{"compound": "InLaPt4", "space_group": "F-43m", "method": "r²SCAN", "cell volume V [Å³]": 456.1, "number of atoms in the cell": 24}
{"compound": "TiZnGa₂", "space_group": "P4/mmm, no. 123", "method": "MACE-MPA-0 (machine-learned potential)", "cell volume V [Å³]": 60.70, "number of atoms in the cell": 4}
{"compound": "In₂AuSb", "space_group": "F-43m, no. 216", "method": "LDA", "cell volume V [Å³]": 366.3, "number of formula units Z": 4}
{"compound": "Fr₂KPuBr₆", "space_group": "Fm-3m, no. 225", "method": "r²SCAN+rVV10", "cell volume V (40 atoms) [Å³]": 1645}
{"compound": "Tl₅LaSe₄", "space_group": "C2/m, no. 12", "method": "r²SCAN+rVV10", "cell volume V [Å³]": 630.2, "number of formula units Z": 2}
{"compound": "rock-salt ScN", "space_group": "Fm-3m", "method": "LDA", "cell volume V (Z = 4) [Å³]": 86.78}
{"compound": "TiNb₂C₂", "space_group": "Immm, no. 71", "method": "r²SCAN", "cell volume V (10 atoms) [Å³]": 129.0}
{"compound": "K₂Cu₂ThS₄", "space_group": "C2/m, no. 12", "method": "r²SCAN+rVV10", "cell volume V (18 atoms) [Å³]": 407.5, "volume per atom [Å³]": 22.64}
{"compound": "Li₂Y₂SiS₆", "space_group": "Cc, no. 9", "method": "HSE", "cell volume V [Å³]": 973.0, "number of formula units Z": 4}
{"compound": "SrHg₂Al₂", "space_group": "Fmmm, no. 69", "method": "GGA-PBEsol", "cell volume V (Z = 4) [Å³]": 458.3}
{"compound": "BaSrPdGa", "space_group": "R3m, no. 160", "method": "MACE-MPA-0 (machine-learned potential)", "cell volume V (hexagonal axes, 12 atoms) [Å³]": 439.5}
{"compound": "ScGeSbTe₄", "space_group": "R3m, no. 160", "method": "rev-vdW-DF2", "cell volume V (hexagonal axes, 21 atoms) [Å³]": 629.3}
{"compound": "Ba4Li3AgSb4", "space_group": "Imm2", "method": "PET-OMat-S+D3(BJ) (machine-learned potential)", "cell volume V [Å³]": 737.2, "number of formula units Z": 2}
{"compound": "Ta3W3Li4", "space_group": "Amm2", "method": "HSE", "cell volume V [Å³]": 335.6, "number of atoms in the cell": 20, "volume per atom [Å³]": 16.78}
{"compound": "Sr₃MgO", "space_group": "Pm-3m, no. 221", "method": "SevenNet-0 (machine-learned potential)", "cell volume V (Z = 1) [Å³]": 147.3}
{"compound": "cubic PbHfO₃", "method": "r²SCAN", "cell volume V (5 atoms) [Å³]": 69.85}
{"compound": "CdBrF", "space_group": "P2₁/m, no. 11", "method": "r²SCAN+rVV10", "cell volume V (6 atoms) [Å³]": 134.9, "volume per atom [Å³]": 22.48}
{"compound": "MgYGaSn", "space_group": "Pmmm, no. 47", "method": "r²SCAN+rVV10", "cell volume V [Å³]": 88.54, "number of formula units Z": 1, "volume per atom [Å³]": 22.13}
{"compound": "Ta₃VRh₂", "space_group": "Fmm2, no. 42", "method": "PET-OMat-S (machine-learned potential)", "cell volume V [Å³]": 399.5, "number of formula units Z": 4}
{"compound": "Ba2SrO3", "space_group": "P-3m1", "method": "GGA-PBEsol", "cell volume V [Å³]": 116.0, "number of formula units Z": 1, "volume per atom [Å³]": 19.34}
{"compound": "ordered In₀.₂₅Al₀.₂₅Ga₀.₅P₀.₇₅Sb₀.₂₅", "space_group": "Pm, no. 6", "method": "MACE-MPA-0+D3(BJ) (machine-learned potential)", "cell volume V [Å³]": 188.3, "number of atoms in the cell": 8}
{"compound": "Fe₂RhCo", "space_group": "Cmmm, no. 65", "method": "GGA-PBEsol", "cell volume V [Å³]": 191.4, "number of atoms in the cell": 16}
{"compound": "NaO", "space_group": "P63/mmc", "method": "SevenNet-l3i5 (machine-learned potential)", "cell volume V [Å³]": 103.5, "number of atoms in the cell": 8}
{"compound": "orthorhombic NaO4Cl", "space_group": "Cmcm", "method": "GGA-PBEsol", "cell volume V (24 atoms) [Å³]": 323.6}
{"compound": "FrCs₂I₃F₆", "space_group": "C2/m, no. 12", "method": "r²SCAN", "cell volume V [Å³]": 664.3, "number of formula units Z": 2}
{"compound": "Ru2Ir3B3", "space_group": "Amm2", "method": "r²SCAN", "cell volume V (Z = 4) [Å³]": 375.7}
{"compound": "IrBiSe", "space_group": "P2₁3, no. 198", "method": "HSE", "cell volume V (Z = 4) [Å³]": 250.9}
{"compound": "MnRhPd4", "space_group": "Pnma", "method": "GGA-PBE", "cell volume V (Z = 4) [Å³]": 356.4, "volume per atom [Å³]": 14.85}
{"compound": "MgW₁₅Rh₄₈", "space_group": "Fmm2, no. 42", "method": "r²SCAN", "cell volume V (Z = 4) [Å³]": 3597}
{"compound": "2H-WSSe", "space_group": "P6₃mc, no. 186", "method": "MACE-MPA-0+D3(BJ) (machine-learned potential)", "cell volume V [Å³]": 116.8, "number of atoms in the cell": 6}
{"compound": "TiW", "space_group": "P4/mmm", "method": "GGA-PBE", "cell volume V [Å³]": 33.06, "number of formula units Z": 1}
{"compound": "Ag₂CuSn₂", "space_group": "I4/mmm, no. 139", "method": "r²SCAN", "cell volume V (10 atoms) [Å³]": 200.4, "volume per atom [Å³]": 20.04}